## Co<sub>2</sub>Fe<sub>5</sub>Ni<sub>5</sub> (space group C2/m)
EAM (force field) results
remark: doubtful: it relaxed to a cell whose proportions differ from the given one's by over 8%
unit cell volume: 270.2 Å³
number of atoms in the cell: 24

## Li<sub>3</sub>AgY<sub>4</sub>Se<sub>8</sub> (space group P-3m1)
r²SCAN results
unit-cell volume: 378.3 Å³
number of formula units Z: 1

## RhSn<sub>2</sub> (space group I4/mcm)
r²SCAN results
volume of the unit cell: 236.4 Å³
number of formula units Z: 4
volume per atom: 19.70 Å³

## 2H-NbSe2 (space group P63/mmc)
r2SCAN+rVV10 results
unit cell volume: 134.0 Å³
number of atoms in the cell: 6
volume per atom: 22.33 Å³

## zinc metagermanate (ZnGeO<sub>3</sub>) (space group R32)
r²SCAN results
conventional cell volume (hexagonal axes, 30 atoms): 293.1 Å³

## CaHfS<sub>2</sub> (space group P6<sub>3</sub>/mmc)
r²SCAN results
unit cell volume (Z = 2): 153.5 Å³

## Mn<sub>3</sub>NiSb<sub>3</sub>As<sub>5</sub> (space group Pm)
GGA-PBE results
remark: not the ground state
cell volume (Z = 1): 214.2 Å³

## tetragonal perovskite barium titanium oxide
mBEEF results
unit-cell volume (5 atoms): 65.50 Å³

## Ni<sub>2</sub>CuAl (space group I4/mmm)
GGA-PBEsol results
cell volume (8 atoms): 89.53 Å³
volume per atom: 11.19 Å³

## manganese triiodide (MnI<sub>3</sub>) (space group P6<sub>3</sub>/mcm)
vdW-DF-C09 results
cell volume: 255.8 Å³
number of atoms in the cell: 8
volume per atom: 31.97 Å³

## Ti<sub>3</sub>Te (space group Pm-3n)
GGA-PBEsol results
conventional cell volume (8 atoms): 134.9 Å³

## MgRhZn<sub>4</sub> (space group Pmma)
r²SCAN results
unit cell volume: 182.0 Å³
number of formula units Z: 2

## NaCa<sub>2</sub>AsO (space group P4/mmm)
GGA-PBEsol results
unit cell volume: 95.12 Å³
number of atoms in the cell: 5

## SnPSe (space group Immm)
optPBE-vdW results
volume of the unit cell: 354.4 Å³
number of formula units Z: 4
volume per atom: 29.53 Å³

## HfTiZr<sub>4</sub>Sn<sub>4</sub> (space group P4/m)
HSE results
volume of the unit cell: 220.0 Å³
number of formula units Z: 1

## potassium ruthenate (K<sub>2</sub>RuO<sub>4</sub>) (space group C2/m)
r²SCAN results
unit cell volume: 499.0 Å³
number of atoms in the cell: 28

## SrMn<sub>2</sub>O<sub>8</sub> (space group P-3m1)
PET-OMat-S+D3(BJ) (machine-learned potential) results
cell volume V (11 atoms): 175.3 Å³

## NiGa<sub>2</sub>Se<sub>4</sub> (space group I-42m)
PET-OMat-S (machine-learned potential) results
unit cell volume: 338.7 Å³
number of formula units Z: 2

## potassium lanthanum sulfide (KLaS<sub>2</sub>) (space group R-3m)
r²SCAN results
cell volume (hexagonal axes): 349.6 Å³
number of atoms in the cell: 12
volume per atom: 29.13 Å³

## calcium pyroarsenate (Ca<sub>2</sub>As<sub>2</sub>O<sub>7</sub>) (space group C2/c)
r²SCAN results
cell volume: 630.5 Å³
number of atoms in the cell: 44

## cubic magnesium stannide
revTPSS results
cell volume V (12 atoms): 311.0 Å³

## TaSn<sub>2</sub> (space group Fddd)
HSE results
conventional cell volume: 1064 Å³
number of formula units Z: 16
volume per atom: 22.18 Å³

## ordered Zr<sub>0.25</sub>Ti<sub>0.75</sub>O<sub>2</sub> (space group P2/m)
SevenNet-0 (machine-learned potential) results
unit cell volume (12 atoms): 136.1 Å³

## Zn2(NH2)As (space group Cmcm)
r²SCAN results
unit-cell volume: 331.9 Å³
number of atoms in the cell: 24

## Ca<sub>6</sub>Se<sub>5</sub> (space group C2/m)
HSE results
cell volume V: 618.5 Å³
number of formula units Z: 2
volume per atom: 28.11 Å³

## Zr4AuSnC2 (space group P-6m2)
r²SCAN results
cell volume V (8 atoms): 140.5 Å³
volume per atom: 17.56 Å³

## ordered Ba<sub>0.5</sub>Sr<sub>0.5</sub>TiO<sub>3</sub> (space group Fm-3m)
GGA-PBEsol results
volume of the conventional unit cell: 487.7 Å³
number of atoms in the cell: 40

## cubic potassium bismuthide
DFT-LDA results
unit-cell volume (16 atoms): 571.6 Å³

## CoRh<sub>2</sub> (space group P6<sub>3</sub>/mmc)
r²SCAN results
cell volume (Z = 2): 77.94 Å³

## In<sub>2</sub>B<sub>4</sub>P<sub>3</sub>Sb<sub>3</sub> (space group P3m1)
rVV10 results
conventional cell volume (12 atoms): 241.2 Å³

## Ga<sub>2</sub>PN (space group P-4m2)
PBE+D3 results
cell volume V: 64.19 Å³
number of formula units Z: 1
volume per atom: 16.05 Å³

## CoCuAl<sub>2</sub> (space group P4/mmm)
DFT-LDA results
unit cell volume: 46.73 Å³
number of atoms in the cell: 4